r2SCAN meta-GGA gives CoRhIr2 [I4/mmm] a DOS at EF with SOC of 0.71 per eV per atom and a spin-orbit-corrected cohesive energy E_coh of 5.67 eV per atom.
r2SCAN+rVV10 predicts that SrScInCl6 [P-31c] has a hull distance of 48 meV/atom, a cohesive energy of 4.12 eV per atom and a ρ_calc of 2.79 g/cm3.
r2SCAN+rVV10 gives the P4/mbm Hf3Si2(100)/P4_2/mnm SnO2(100) interface a minimum interfacial distance of 1.79 Å and an interface dipole of -2.04 eV.
r2SCAN meta-GGA gives monoclinic Ag2PbTiS2Se2 [C2] (remark: without LO-TO splitting) a highest phonon wavenumber at q = 0 (without LO–TO splitting) of 387 cm-1.